| formula | space group | system | functional | result |
|---|---|---|---|---|
| Ba2CaSe3 | No. 164 | at T = 300 K | r2SCAN+rVV10 | lattice thermal conductivity along the a axis 3.9 W m⁻¹ K⁻¹; phonon thermal conductivity along b 3.9 W m⁻¹ K⁻¹; κ_lat (c axis) 3.9 W m⁻¹ K⁻¹ |
| La6UO12 | R-3 | at 600 K | r²SCAN | κ_L 2.4 W m⁻¹ K⁻¹; isotopically pure lattice thermal conductivity 2.4 W m⁻¹ K⁻¹; phonon thermal conductivity for a grain size of 100 nm 2.0 W m⁻¹ K⁻¹; lattice component of thermal diffusivity 1.0 mm²/s; isochoric volumetric heat capacity 2.37 MJ/(m³ K); heat-capacity-weighted phonon–phonon linewidth in per cent of frequency 5.2 |